Simulation summary

Zn2In2S5 [R3m], electrons
functional: HSE06 + spin-orbit coupling
Seebeck coefficient at 600 K (doping 1e+18 per cm³): -384 μV/K
Seebeck coefficient at 600 K (doping 1e+19 per cm³): -197 μV/K
Seebeck coefficient at 600 K (doping 1e+20 per cm³): -64 μV/K

nickel monosilicide (111)/tetragonal germanium dioxide (100) interface
functional: r2SCAN+rVV10
shortest distance across: 1.69 Å
interface dipole: -0.98 eV

(100) LuCoH3 surface [Cmcm], film thickness 7.1 Å
functional: HSEsol
computed smallest direct gap: 0.752 eV

ordered SnTe0.2S0.8 [C2/m]
functional: r2SCAN+rVV10
permittivity at 633 nm (ε1): 18
permittivity at 633 nm (ε2): 36

Y5Cu2Sb [I4/mcm]
functional: r2SCAN
unscreened plasma energy of free electrons: 2.15 eV
least unscreened plasma energy over polarisations: 2.03 eV
lowest plasmon: 13.26 eV
plasmonic quality −ε1/ε2 at 633 nm: 0.39
sunlight absorbed by an opaque piece: 45 %
daylight through a 10 nm film: 44 %

CdOI2 [P21/c]
functional: r2SCAN+rVV10
density: 5.14 g/cm³
energy above competing phases: 49 meV/atom
cohesive energy: 2.41 eV/atom

Pd2Co3Pt2Ni [I-4m2], (100) plane strained biaxially by -1.5%
functional: PBEsol+DMFT
largest lasting moment of a d shell in the paramagnet: 1.752 μB
largest instantaneous moment of a d shell: 1.956 μB

(20-1) Bi2P4O13 surface [C2/c], O termination above O and 2 O
functional: r2SCAN
outer atoms move out from slab middle (O): -0.41 Å

(101) KNaNdNbO5 surface [P4/nmm], Na termination above 2 O, from the bulk band edges
functional: HSE06
remark: 4f levels left out
surface electron affinity: 0.31 eV

Bi3SbS6 [P21/m]
functional: r2SCAN+rVV10
highest phonon frequency: 312 cm-1
highest longitudinal phonon frequency at gamma: 312 cm-1
mean phonon frequency: 153 cm-1
Debye temperature of the mean phonon frequency: 294 K
widest phonon gap: 0 cm-1
zero point energy: 28.5 meV/atom

MgCd4O5 [R-3m]
functional: r2SCAN
bulk modulus: 150 GPa

Cs2SnCl5Br [I4mm]
functional: PBEsol
volume: 31.4 Å³ per atom